TlGaSi₇Te₁₂ in P1, temperature: 300 / Boltzmann equation in r2SCAN / Tr(κL)/3 (r2SCAN, T = 300 K) 0.35 W m-1 K-1 / lowest principal lattice thermal conductivity at room temperature from the phonon Boltzmann equation with r2SCAN force constants 0.31 W m-1 K-1 / κL anisotropy (max/min) at room temperature from the r²SCAN phonon BTE 1.28 / mean relative phonon linewidth at room temperature (BTE, r2SCAN) 2.24 % / off-diagonal share of the lattice thermal conductivity at room temperature from r2SCAN Boltzmann transport 18.57 %